Task: estimate the r²SCAN result for CdAs2 (I4_122, no. 98).
Answer: Fröhlich binding energy for holes 5 meV and electron Fröhlich polaron binding energy 6 meV

Task: estimate the r²SCAN result for GaAl3N4 (Pmn2_1, no. 31).
Answer: Fröhlich binding energy for holes 153 meV and electron Fröhlich polaron binding energy 70 meV